First-principles data

Crystal & Space group & Method & Permittivity at 633 nm (ε1) & Permittivity at 633 nm (ε2) \\
\hline
palladium telluride PdTe₂ & Cmce, #64 & r2SCAN+rVV10 & -10 & 25 \\
Ta₄NbW₃ intermetallic & Pmmm, #47 & r2SCAN & -2.8 & 15 \\
AuTeO4 & Cmmm & r2SCAN+rVV10 & 4.2 & 5.3 \\
niobium aluminum boride Nb₄AlB & P4/mcc, #124 & r2SCAN & 2.6 & 31 \\
Ti₂Ta₃Rh intermetallic & C2/m, #12 & r2SCAN & -5.7 & 25 \\
barium copper arsenide Ba₂CuAs₃ & Fmmm, #69 & r2SCAN+rVV10 & 5.9 & 12 \\
ScZr4Zn5 & P4/mmm & r2SCAN & 6.5 & 26 \\
titanium tantalum tin carbide TiTaSnC & P-6m2, #187 & r2SCAN & 1.1 & 15 \\
LaGaAl intermetallic & Pnma, #62 & r2SCAN & 1.6 & 22 \\
CaY₃Zn₄ intermetallic & P4/mmm, #123 & r2SCAN & 1.8 & 16 \\
La2Au2Sn & P4/mbm & r2SCAN & -5.7 & 19 \\
NdPdCd₂ intermetallic & Cmcm, #63 & r2SCAN & 2.7 & 24 \\
MgAg4Al & Amm2 & r2SCAN & -13 & 12 \\
magnesium iron germanide MgFe₆Ge₆ & P6/mmm, #191 & r2SCAN & 3.5 & 22 \\
calcium phosphide CaP₅ & P2₁/m, #11 & r2SCAN & 8.5 & 6.8 \\
hafnium zinc silicide HfZnSi & Pnma, #62 & r2SCAN & 4.3 & 24 \\
Sc₄ZnGa₃ intermetallic & R-3m, #166 & r2SCAN & 1.3 & 27 \\
Ag5Al2 & Immm & r2SCAN & -20 & 19 \\
TaNb5W6 & Immm & r2SCAN & -4.6 & 18 \\
strontium palladium germanide Sr₂Pd₆Ge & C2/m, #12 & r2SCAN & -3.8 & 16 \\
BaAu₂In₂ intermetallic & C2/m, #12 & r2SCAN & -9.1 & 12 \\
BaCa₃Mg₈ intermetallic & R3m, #160 & r2SCAN & -14 & 6.3 \\
ytterbium chromium silicide YbCr₂Si₂ & I4/mmm, #139 & r2SCAN & 6.7 & 19 \\
WPd₁₂In₃ intermetallic & P4/mmm, #123 & r2SCAN & -10 & 28 \\